First-principles data

With HSE06, we obtain for tetragonal BeCdSn<sub>2</sub>P<sub>4</sub> (I-4, no. 82) an a-axis lattice thermal conductivity at 300 K (BTE, HSE06) of 20.55 W/(m·K), a κ<sub>L</sub> along b at 300 K (BTE, HSE06) of 20.55 W/(m·K), a c-axis κ<sub>l</sub> at T = 300 K obtained by solving the BTE at the HSE06 level of 19.58 W/(m·K), a mean free path above which phonons carry half of the heat at 300 K (Boltzmann transport, HSE06) of 433.5 nm, an isotopically pure mean κ<sub>L</sub> at 300 K (HSE06, BTE) of 21.79 W/(m·K) and a proportion of heat-carrying phonon scattering due to 4-phonon interactions at 300 K (Peierls-Boltzmann equation, HSE06 hybrid functional) of 7.6 %.
Calculations on baddeleyite (zirconium dioxide) with HSE06 yield an a-axis lattice thermal conductivity at 300 K (BTE, HSE06) of 10.28 W/(m·K), a κ<sub>L</sub> along b at 300 K (BTE, HSE06) of 11.21 W/(m·K), a c-axis κ<sub>l</sub> at T = 300 K obtained by solving the BTE at the HSE06 level of 9.19 W/(m·K), a mean free path above which phonons carry half of the heat at 300 K (Boltzmann transport, HSE06) of 25.6 nm, an isotopically pure mean κ<sub>L</sub> at 300 K (HSE06, BTE) of 10.40 W/(m·K) and a proportion of heat-carrying phonon scattering due to 4-phonon interactions at 300 K (Peierls-Boltzmann equation, HSE06 hybrid functional) of 4.1 %. As measured, it has a thermal conductivity of 7.1 W/(m K) (monoclinic, ceramic, 298 K, undoped) and a thermal conductivity of 7.1 W/(m K) (monoclinic, ceramic, 298 K).
Calculations on rhombohedral ZnGa<sub>4</sub>As<sub>4</sub>S (R3m, no. 160) with HSE06 yield an a-axis lattice thermal conductivity at 300 K (BTE, HSE06) of 22.03 W/(m·K), a κ<sub>L</sub> along b at 300 K (BTE, HSE06) of 22.03 W/(m·K), a c-axis κ<sub>l</sub> at T = 300 K obtained by solving the BTE at the HSE06 level of 16.83 W/(m·K), a mean free path above which phonons carry half of the heat at 300 K (Boltzmann transport, HSE06) of 222.2 nm, an isotopically pure mean κ<sub>L</sub> at 300 K (HSE06, BTE) of 20.66 W/(m·K) and a proportion of heat-carrying phonon scattering due to 4-phonon interactions at 300 K (Peierls-Boltzmann equation, HSE06 hybrid functional) of 9.0 %.
With HSE06, we obtain for tetragonal Rb<sub>2</sub>NaMnF<sub>6</sub> (I4/mmm, no. 139) (remark: without scattering by spins) an a-axis lattice thermal conductivity at 300 K (BTE, HSE06) of 1.35 W/(m·K), a κ<sub>L</sub> along b at 300 K (BTE, HSE06) of 1.35 W/(m·K), a c-axis κ<sub>l</sub> at T = 300 K obtained by solving the BTE at the HSE06 level of 1.48 W/(m·K), an isotopically pure mean κ<sub>L</sub> at 300 K (HSE06, BTE) of 1.40 W/(m·K) and a phonon thermal conductivity in the direction of highest conductivity at 300 K from HSE06 Boltzmann transport calculations of 1.48 W/(m·K).